Computed values

WCoB (#62), conduction electrons by r2SCAN + SOC (remark: The undoped crystal's own electrons and holes change the coefficient by 10 μV/K or more up to 10²¹ per cm³ at 300 K, up to 10²¹ at 600 K and up to 10²¹ at 900 K, and the second set's often at heavier doping and lower temperature too. Those values hang on the overlap, and on giving electrons and holes the same relaxation time. r2SCAN can close a real gap. HSE06 gives these bands no gap) -> Seebeck coefficient at 900 K and a carrier concentration of 1e+18 cm⁻³ -11 uV/K, Seebeck coefficient at 900 K and a carrier concentration of 1e+19 cm⁻³ -11 uV/K, Seebeck coefficient at 900 K and a carrier concentration of 1e+20 cm⁻³ -12 uV/K, Seebeck coefficient at 900 K and a carrier concentration of 1e+21 cm⁻³ -22 uV/K
α-GeS, +3% shear strain between [010] and [100] by DFT-HSE06 -> calculated energy gap 1.75 eV; vs observed: unstrained GeS (Pnma): band gap = 1.8 eV (300 K)
AgInZrTe₃ (#11) by r2SCAN+rVV10 shifted to the HSE06 gap -> refractive index at 589 nm at 4° to the c axis 3.92, n (E ∥ b, λ = 589 nm) 3.98, refractive index at 589 nm nearly normal to the bc plane 4.08
Tb₃FeB₇ (#63) by DFT-r2SCAN -> plasma frequency 1.94 eV, RMS Fermi velocity 3.04 ×10⁵ m/s, ρ·λ 41.7 ×10⁻¹⁶ Ω m², ħω_p,min 1.69 eV, largest principal plasma frequency 2.28 eV, resistivity × MFP along the best axis 30.0 ×10⁻¹⁶ Ω m²
BaNi2Ge (Pmmn) by DFT-r2SCAN -> SC transition temperature (mu star = 0.10) 0.00 K, SC transition temperature (mu star = 0.16) 0.00 K
CrN₂ (#187) by DFT-r2SCAN -> one-dimensional rms displacement of Cr atoms at 0 K 0.030 Å, one-dimensional rms displacement of N atoms at 0 K 0.044 Å
Ca2Zn3Ga5 (P-4m2) by DFT-r2SCAN -> occupation n_3d per Zn atom 10, band center ε_3d − EF of occupied Zn states -7.51 eV, occupation n_4s per Ga atom 1.2, band center ε_4s − EF of occupied Ga states -6.44 eV, occupation n_4p per Ga atom 2.6, band center ε_4p − EF of occupied Ga states -3.26 eV
BaSrBeAs₂ (#36) by DFT-r2SCAN -> min. optical phonon freq. at Γ (imag. as negative) 48.46 cm-1